Computed values

F-43m GaSb(111)A on I222 Ag2BaSnSe4(010) by r2SCAN+rVV10 with HSE06 band edges => valence band step from Ag2BaSnSe4 to GaSb 0.02 eV, conduction band step from Ag2BaSnSe4 to GaSb -0.24 eV
MgAgCaF6 (P42nm) by r2SCAN => magnetic ordering temperature in the mean-field approximation 26 K, paramagnetic Curie temperature θp -25 K, magnon band width 14 meV, maximum spin-wave velocity 9.9 km/s
MgBi2Te4 (R-3m), hole transport by HSE06 + spin-orbit coupling => peak thermoelectric power factor per relaxation time at 300 K for a thermopower magnitude of 100 μV/K or more 3.6 ×10¹⁰ W/(m K² s)
Li3Tb2YSe6 (C2/m) by r2SCAN => shortest Li–Se bond length 2.84 Å, shortest Y–Se bond length 2.86 Å, shortest Tb–Se bond length 2.87 Å
SnCuYS3 (P21/m) by r2SCAN shifted to the HSE06 gap => calculated optical absorption onset relative to Eg 0.44 eV, optical absorption edge at 10 μm⁻¹ (direct transitions only) 3.18 eV, optical absorption coefficient for vertical transitions at a wavelength of 589 nm 0.00 per μm, ideal solar cell efficiency for a 0.5 μm thick absorber with direct absorption only 10.1 %
Sn3AgSr (Cmcm) by r2SCAN => partial DOS of Sr 4d states at EF per eV and Sr atom 0.18, partial DOS of Ag 4d states at EF per eV and Ag atom 0.050, partial DOS of Sn 5s states at EF per eV and Sn atom 0.070, partial DOS of Sn 5p states at EF per eV and Sn atom 0.31
AlInCu2Ni2Ti2 (P-4m2) by r2SCAN (remark: metallic, and in good metals electrons carry most of the heat) => electronic thermal conductivity from the Wiedemann–Franz law at 300 K 21 W/(m K), B/G ratio 2.43, compressional wave velocity 5.75 km/s, transverse acoustic velocity 2.96 km/s, Debye sound velocity vD 3.32 km/s, Debye characteristic temperature 413 K, minimum phonon thermal conductivity 1.1 W/(m K)
MoTmO4F (C2/m), vacant fluorine site by HSE06 (remark: further charges may be stable; 4f levels left out) => E(+/0) - E_VBM 4.39 eV, E_CBM - E(+/0) 0.83 eV
InIrSr (C2/m) by r2SCAN => nearest-neighbour spacing d(Ir–Ir) 2.46 Å, shortest Ir–In bond length 2.74 Å, shortest Sr–Ir bond length 3.21 Å
C9H12N2O5 (C2) by r2SCAN+rVV10 => V/N 8 A^3/atom
SrPtAl2 (R3m) by PET-OMat-S (machine-learned potential) => V/N 24 A^3/atom
SnSc2MgN4 (I-42m) by LDA => ΔHf -1.4 eV per atom
Ni3Fe5 (P4/mmm) by r2SCAN => largest atomic magnetic moment 2.95 μ_B, magnetisation μ0M 2.06 T, modulus of the electron spin polarization P(EF) 58 %, magnetic energy difference ΔE = E_other − EFM (lowest-energy other order) 29 meV per magnetic atom [measured: Fe0.625Ni0.375 (alloy): saturation moment per atom = 1.914 μB (2 K, mean moment, mainly fcc)]
AuZnRbTe2 (Cmme), ε_biax = +1.2% in the (010) plane by CHGNet 0.3.0 (machine-learned potential) => V/N 36 A^3/atom
Al5Pd2Y (Immm) by r2SCAN => σ_abs/V for a small spherical nanoparticle in water at λ = 400–700 nm 12 μm²/μm³, σ_abs/V for a small spherical nanoparticle in water at λ = 700–1350 nm 5.5 μm²/μm³
C40 VSi2 (P6222), ε_biax = -1% in the (11-20) plane by MACE-MPA-0 (machine-learned potential) => lowest ω_opt(Γ) (< 0 if imaginary) 184.1 cm-1
NiLiNa2Cl6 (P1) by r2SCAN+U => calculated VBM–CBM gap 0.4 eV
TlTh2P3O12 (C2/c) by r2SCAN => calculated minimum direct energy gap 5.08 eV, calculated band gap in the presence of spin-orbit coupling 4.94 eV
amorphous HfAl2O5, interstitial Cu by HSE06 (remark: this method missed its lab check; a learned potential made the glass; only 3 of 6 sites gave a value) => σ[ε_vert(+3→+2) − E_VBM] over sites 0.35 eV
Ga2YBa (P4/mmm) by r2SCAN => product of resistivity and electron mean free path along the least favourable axis 29.2 ×10⁻¹⁶ Ω m²
trigonal La2O3(01-11) grown on tetragonal LuPO4(100), fit 2 by r2SCAN+rVV10 with HSE06 band edges => valence band step from LuPO4 to La2O3 1.62 eV, conduction band step from LuPO4 to La2O3 -1.40 eV
Cd4RbAsP2 (R-3m) by HSE06 => calculated minimum direct energy gap 0.53 eV, calculated band gap in the presence of spin-orbit coupling 0.47 eV, calculated smallest same-k valence-to-conduction gap with SOC 0.47 eV
Ba6IrO2 (C2/c) by r2SCAN+rVV10 => bulk modulus B0 10 GPa
Mn2PaSe6 (C2/m) by r2SCAN+rVV10 => total DOS at the Fermi energy calculated with SOC 0.47 per eV per atom